crystal  symmetry  case  theory  remark  result
tetragonal CdSnO2 (cadmium tin oxide)  No. 122  -  GGA-PBEsol  -  lowest ω_opt(Γ) (< 0 if imaginary) -157.9 cm-1
cubic ZnS(110)/tetragonal NiSi3P4(102)  -  -  r2SCAN+rVV10 with HSE06 band edges  -  ΔEv (ZnS relative to NiSi3P4) -2.06 eV; ΔEc (ZnS relative to NiSi3P4) 0.43 eV
monoclinic IrS6Sb3  No. 11  calculated at 300 K  r2SCAN+rVV10  -  median group velocity of heat-carrying phonons along the direction of lowest thermal conductivity 1.1 km/s; median phonon scattering time for heat-carrying modes in the direction of poorest heat conduction 20 ps
RbK4CuO2S  P4/mmm  -  HSE06  -  calculated lowest direct band-gap energy E_dir 2.692 eV
calcite-type scandium borate  -  free holes  r2SCAN + SOC  -  Seebeck coefficient at 600 K and a carrier concentration of 1e+18 cm⁻³ 853 μV K⁻¹; Seebeck coefficient at 600 K and a carrier concentration of 1e+19 cm⁻³ 655 μV K⁻¹; Seebeck coefficient at 600 K and a carrier concentration of 1e+20 cm⁻³ 457 μV K⁻¹; Seebeck coefficient at 600 K and a carrier concentration of 1e+21 cm⁻³ 261 μV K⁻¹
cubic Hf3Ni3As4 (hafnium nickel arsenide)  No. 220  -  r²SCAN  -  rms atomic displacement of hafnium per Cartesian direction at 298 K 0.075 Å; rms atomic displacement of nickel per Cartesian direction at 298 K 0.069 Å; rms atomic displacement of arsenic per Cartesian direction at 298 K 0.067 Å
rhombohedral ClHITb  No. 160  -  HSE06  4f levels left out  calculated Eg (direct) 4.40 eV; calculated band-gap energy (incl. SOC) 3.96 eV; calculated Eg^dir (with SOC) 4.07 eV
Gd4OsBr4  C2/c  -  HSE06  -  calculated band gap 0.82 eV
orthorhombic CsDyMgTe3 (cesium dysprosium magnesium telluride)  No. 63  -  r2SCAN+rVV10 shifted to the HSE06 gap  -  n∞ 2.42; high-frequency dielectric constant 5.84; index of refraction at 589 nm 2.65; long-wavelength birefringence 0.128; birefringence Δn at 589 nm 0.254; optical absorption edge at 1 μm⁻¹ (direct transitions only) 2.48 eV
orthorhombic BrIIn2S2  No. 25  -  HSE06+D3(BJ)  without LO-TO splitting  highest Γ-point phonon frequency 338 cm-1
MgAgAs-type LuPtSb  -  -  r²SCAN  -  splitting of the top two valence bands 0.00 eV
Pu2Ni4GaSi3  P-4m2  -  r²SCAN  -  Vzz(Ga) -5.06 ×10²¹ V/m²; asymmetry parameter η of the Ga EFG tensor 0.08; Ga NQCC (absolute value) 20.9 MHz; highest zero-field quadrupole resonance frequency of the Ga nuclei 10.5 MHz
monoclinic NdCuS2 (neodymium copper sulfide)  No. 14  Cu_{i} defect  r2SCAN with HSE06 band edges  further charges may be stable; 4f levels left out  (+1/-1) defect level above the top of the valence band 2.01 eV; (+1/-1) defect level below the bottom of the conduction band 0.06 eV
Rb2CrH5  P4/mmm  neutral Cr vacancy, 32-atom cell, from the pure elements  r2SCAN+rVV10  not the ground state  formation energy E_f 1.42 eV
hexagonal ScAgGa intermetallic  No. 194  -  r2SCAN+rVV10  the magnetic order is undecided  net magnetization 0.05 μB per atom
SrCaPt  Pnma  -  r²SCAN  -  CIELAB lightness 81; a* coordinate in CIELAB color space -6; CIELAB yellow-blue coordinate b* 26; colour coordinate C* (CIELAB) 27